TiZn6Al (#65) was studied in r2SCAN, where its unscreened Drude ħω_p equals 4.33 eV, its unscreened plasma energy (minimum over polarisation directions) equals 4.06 eV, its lowest plasmon energy equals 13.94 eV, its plasmonic quality factor −ε1/ε2 at 633 nm equals 0.08, its solar absorptance of an opaque sample equals 37 % and its visible light transmission (VLT) through a 10 nm film equals 13 %.

Within PET-OMat-S (machine-learned potential), Ta3VPt4Al4 (P-43m) is found to have a V/N of 18.2 Å^3/atom.

LaY7O12 (#24) was studied in r2SCAN, where its energy above the convex hull equals 13 meV per atom, its atomization energy per atom equals 7.18 eV atom⁻¹ and its calculated density equals 5.16 g/cm^3.

Within PBEsol, Cr3Fe3Ir2N2 (#69) (remark: doubtful) is found to have a density of states N(E) averaged over approximately EF ± 0.4 eV of 1.010 states/eV per atom, a spin polarization near the Fermi level of -23.29 %, a VRH shear modulus G of 165.7 GPa, an E_VRH of 410.6 GPa, an ω_max(Γ) of the simulation cell of 723.7 cm⁻¹ and a highest spin magnetic moment among all atomic sites of 1.565 Bohr magnetons.

Co2Zn (I4/mmm) was studied in r2SCAN, where its Zn quadrupolar coupling constant CQ (absolute value) equals 5.91 MHz and its highest Zn NQR frequency equals 1.77 MHz.

Within r2SCAN with HSE06 band edges, Sr vacancy in Sr2(NO3)(OH)3 (P-62m) is found to have a luminescence band width at 300 K for capture of an electron by the defect with charge -1 of 0.79 eV.

Within r2SCAN, CaMgAg4Al2 (#166) is found to have a ηQ(Al) of 0.00, an Al quadrupolar coupling constant CQ (absolute value) of 5.06 MHz and a highest Al NQR frequency of 1.52 MHz.

Within PBEsol, Fr2S3 (#36) is found to have a hole effective mass mh* harmonically averaged over directions of 3.099 m_e, a VRH shear modulus G of 5.92 GPa, an E_VRH of 15.28 GPa, an ω_max(Γ) of the simulation cell of 459.9 cm⁻¹, a Hill-averaged Poisson ratio of 0.292 and a vL (polycrystal) of 1.971 km s⁻¹.

Within HSE06, Hf7SiO16 (#2) is found to have a calculated band-gap energy (incl. SOC) of 6.13 eV.

Within r2SCAN+rVV10 with HSE06 band edges, interstitial H in 4H-SnS2 (P63mc) (in the growth that favours it most) (remark: further charges may be stable) is found to have an E_f(q = +1, EF = E_VBM) of -0.52 eV and an E_f(q = -1, EF = E_VBM) of 3.73 eV.

Within r2SCAN + spin-orbit coupling, hole carriers in SrY2GeN4 (#63) is found to have a S at carrier concentration 1e+18 cm⁻³ and T = 900 K of 776 μV/K, a S at carrier concentration 1e+19 cm⁻³ and T = 900 K of 580 μV/K, a S at carrier concentration 1e+20 cm⁻³ and T = 900 K of 382 μV/K and a S at carrier concentration 1e+21 cm⁻³ and T = 900 K of 188 μV/K.

Within r2SCAN shifted to the HSE06 gap, KYb2F7 (#65) is found to have an absorption threshold for vertical transitions at α = 1 μm⁻¹ of 6.59 eV, a calculated offset of the absorption onset above the band gap of 0.08 eV, an absorption threshold for vertical transitions at α = 10 μm⁻¹ of 6.63 eV, an absorption coefficient at 589 nm from direct transitions of 0.00 per μm and a photovoltaic efficiency limit of a 0.5 μm film from direct optical transitions of 0.0 %.